{"formula": "C40 vanadium disilicide (VSi2)", "xc": "PBEsol+DMFT", "electronic specific heat coefficient [mJ/(mol K²)]": 7.014, "measured": "Sommerfeld coefficient = 6.06 mJ/(mol K²) (low-temperature specific heat)"}
{"formula": "ordered Ta0.5Nb0.5W3", "sg": "P4/mmm", "case": "ε_biax = +2% in the (001) plane", "xc": "PBEsol+DMFT", "remark": "doubtful: the k-mesh, or the interpolation on it, may be too coarse", "electronic specific heat coefficient [mJ/(mol K²)]": 3.264}
{"formula": "WRuNi2", "sg": "I4/mmm", "xc": "PBEsol+DMFT", "electronic specific heat coefficient [mJ/(mol K²)]": 11.040}
{"formula": "La2NiIrB2N2", "sg": "P-4m2", "xc": "DFT (r2SCAN)", "energy above the convex hull [meV/atom]": 0.0, "E_coh per atom [eV atom⁻¹]": 6.38, "DOS at the Fermi level [per eV per atom]": 0.26, "bare Sommerfeld coefficient [mJ/(mol K²)]": 4.96, "theoretical density [g cm⁻³]": 8.88, "DFT+SOC formation energy [eV atom⁻¹]": -1.176}
{"formula": "ThPtAl6", "sg": "P4/mmm", "case": "element: Al", "xc": "PBEsol, harmonic, at constant volume", "isochoric heat capacity at T = 298 K from harmonic lattice dynamics (DFT-PBEsol) [J/(mol K)]": 178.4}
{"formula": "MnGa2", "sg": "P4/mmm", "xc": "DFT (r2SCAN)", "vibrational entropy S_vib at T = 50 K [J/(mol K)]": 9.3, "vibrational entropy S_vib at T = 100 K [J/(mol K)]": 31.5, "vibrational entropy S_vib at T = 200 K [J/(mol K)]": 70.5, "vibrational entropy S_vib at T = 298 K [J/(mol K)]": 97.5, "vibrational entropy S_vib at T = 600 K [J/(mol K)]": 147.9, "vibrational entropy S_vib at T = 1000 K [J/(mol K)]": 185.7}
{"formula": "Y3Pt", "sg": "Pnma", "xc": "DFT (r2SCAN)", "energy above the convex hull [meV/atom]": 0.0, "E_coh per atom [eV atom⁻¹]": 5.27, "DOS at the Fermi level [per eV per atom]": 0.97, "bare Sommerfeld coefficient [mJ/(mol K²)]": 9.12, "theoretical density [g cm⁻³]": 6.84, "DFT+SOC formation energy [eV atom⁻¹]": -0.751}
{"formula": "Ir2Rh(0001) surface", "sg": "P-3m1", "case": "d_slab = 13.2 Å", "xc": "PBEsol+DMFT", "electronic specific heat coefficient [mJ/(mol K²)]": 11.241}
{"formula": "Hf4Fe3Ir", "sg": "P4/mmm", "xc": "PBEsol+DMFT", "electronic specific heat coefficient [mJ/(mol K²)]": 28.616}
{"formula": "TaTiW2", "sg": "Fm-3m", "xc": "PBEsol+DMFT", "electronic specific heat coefficient [mJ/(mol K²)]": 11.352}
{"formula": "Ca2La3Ni2", "sg": "C2/m", "xc": "DFT (r2SCAN)", "energy above the convex hull [meV/atom]": 42, "E_coh per atom [eV atom⁻¹]": 3.73, "DOS at the Fermi level [per eV per atom]": 0.57, "bare Sommerfeld coefficient [mJ/(mol K²)]": 9.38, "theoretical density [g cm⁻³]": 4.87}
{"formula": "La3Cu3Ga2", "sg": "Cmcm", "xc": "DFT (r2SCAN)", "energy above the convex hull [meV/atom]": 46, "E_coh per atom [eV atom⁻¹]": 4.03, "DOS at the Fermi level [per eV per atom]": 0.96, "bare Sommerfeld coefficient [mJ/(mol K²)]": 18.08, "theoretical density [g cm⁻³]": 6.92}